Calculated properties

r2SCAN+rVV10 run on tetragonal Ga2BaSe4 (space group No. 97) finished: density of states effective mass for electrons = 0.36 m₀, N_C (300 K) = 5.4e+18 cm⁻³, energy separation between the two lowest conduction bands = 1.76 eV, m_h = 0.99 m₀, m_h* (DOS) = 3.4 m₀, hole effective density of states (Nv) at 300 K = 1.6e+20 cm⁻³
r2SCAN+rVV10 run on monoclinic Hg2K2Te2S (space group No. 12) finished: density of states effective mass for electrons = 0.62 m₀, N_C (300 K) = 1.2e+19 cm⁻³, energy separation between the two lowest conduction bands = 1.66 eV, m_h = 0.77 m₀, m_h* (DOS) = 2.3 m₀, hole effective density of states (Nv) at 300 K = 8.6e+19 cm⁻³
r2SCAN+rVV10 run on monoclinic K2Ge3Br8 (space group No. 12) finished: density of states effective mass for electrons = 0.67 m₀, N_C (300 K) = 1.4e+19 cm⁻³, energy separation between the two lowest conduction bands = 0.74 eV, m_h = 3.6 m₀, m_h* (DOS) = 6.1 m₀, hole effective density of states (Nv) at 300 K = 3.7e+20 cm⁻³
r2SCAN meta-GGA run on Sm3TaO7 (space group Cmcm) finished: density of states effective mass for electrons = 5.9 m₀, N_C (300 K) = 3.6e+20 cm⁻³, energy separation between the two lowest conduction bands = 0.01 eV, m_h = 1.8 m₀, m_h* (DOS) = 2.2 m₀, hole effective density of states (Nv) at 300 K = 8.4e+19 cm⁻³
r2SCAN+rVV10 run on tetragonal SrCsBrCl2 (space group No. 123) finished: density of states effective mass for electrons = 0.40 m₀, N_C (300 K) = 6.3e+18 cm⁻³, energy separation between the two lowest conduction bands = 0.65 eV, m_h = 2.5 m₀, m_h* (DOS) = 5.6 m₀, hole effective density of states (Nv) at 300 K = 3.3e+20 cm⁻³
r2SCAN+rVV10 run on triclinic C20H36N4O10 (space group No. 2) finished: density of states effective mass for electrons = 5.7 m₀, N_C (300 K) = 3.4e+20 cm⁻³, energy separation between the two lowest conduction bands = 0.00 eV, m_h* (DOS) = 16 m₀, hole effective density of states (Nv) at 300 K = 1.6e+21 cm⁻³, energy spacing of the two uppermost valence bands = 0.00 eV
r2SCAN meta-GGA run on cubic UPa3Rb4O12 (space group No. 229) finished: density of states effective mass for electrons = 11 m₀, N_C (300 K) = 8.7e+20 cm⁻³, energy separation to the next conduction band of the same spin = 0.00 eV, spin splitting between the conduction band edges = 0.01 eV, m_h* (DOS) = 14 m₀, hole effective density of states (Nv) at 300 K = 1.3e+21 cm⁻³
r2SCAN+rVV10 run on KBaScCl6 (space group P-31c) finished: density of states effective mass for electrons = 36 m₀, N_C (300 K) = 5.5e+21 cm⁻³, energy separation between the two lowest conduction bands = 0.00 eV, m_h = 2.9 m₀, m_h* (DOS) = 3.5 m₀, hole effective density of states (Nv) at 300 K = 1.7e+20 cm⁻³
r2SCAN meta-GGA run on monoclinic AgSeO4 (space group No. 15) finished: density of states effective mass for electrons = 6.1 m₀, N_C (300 K) = 3.8e+20 cm⁻³, energy separation to the next conduction band of the same spin = 0.04 eV, spin splitting between the conduction band edges = 2.08 eV, m_h = 2.4 m₀, m_h* (DOS) = 1.5 m₀
r2SCAN+rVV10 run on Rb2PtPo2 (space group Immm) finished: density of states effective mass for electrons = 1.5 m₀, N_C (300 K) = 4.5e+19 cm⁻³, energy separation between the two lowest conduction bands = 2.24 eV, m_h = 0.88 m₀, m_h* (DOS) = 3.5 m₀, hole effective density of states (Nv) at 300 K = 1.7e+20 cm⁻³
r2SCAN+rVV10 run on orthorhombic Rb3PS4 (space group No. 62) finished: density of states effective mass for electrons = 1.2 m₀, N_C (300 K) = 3.2e+19 cm⁻³, energy separation between the two lowest conduction bands = 0.00 eV, m_h = 4.2 m₀, m_h* (DOS) = 3.6 m₀, hole effective density of states (Nv) at 300 K = 1.7e+20 cm⁻³
r2SCAN meta-GGA run on schiavinatoite (NbBO4) finished: density of states effective mass for electrons = 8.5 m₀, N_C (300 K) = 6.2e+20 cm⁻³, energy separation between the two lowest conduction bands = 0.59 eV, m_h = 2.0 m₀, m_h* (DOS) = 3.3 m₀, hole effective density of states (Nv) at 300 K = 1.5e+20 cm⁻³
r2SCAN+U run on cubic NiPbRb2F6 (space group No. 225) finished: density of states effective mass for electrons = 5.9 m₀, N_C (300 K) = 3.6e+20 cm⁻³, energy separation to the next conduction band of the same spin = 0.00 eV, m_h = 1.6 m₀, m_h* (DOS) = 3.1 m₀, hole effective density of states (Nv) at 300 K = 1.4e+20 cm⁻³
r2SCAN meta-GGA run on monoclinic Tm2SiO5 (space group No. 14) finished: density of states effective mass for electrons = 0.52 m₀, N_C (300 K) = 9.3e+18 cm⁻³, energy separation between the two lowest conduction bands = 0.52 eV
r2SCAN+rVV10 run on triclinic C24H18Cl2N2PdS2 (space group No. 2) finished: density of states effective mass for electrons = 6.3 m₀, N_C (300 K) = 4e+20 cm⁻³, energy separation between the two lowest conduction bands = 1.38 eV, m_h = 4.5 m₀, m_h* (DOS) = 7.1 m₀, hole effective density of states (Nv) at 300 K = 4.7e+20 cm⁻³
r2SCAN+U+rVV10 run on monoclinic WH2Br6 (space group No. 15) finished: density of states effective mass for electrons = 8.5 m₀, N_C (300 K) = 6.2e+20 cm⁻³, energy separation to the next conduction band of the same spin = 0.03 eV, m_h = 3.3 m₀, m_h* (DOS) = 5.3 m₀, hole effective density of states (Nv) at 300 K = 3e+20 cm⁻³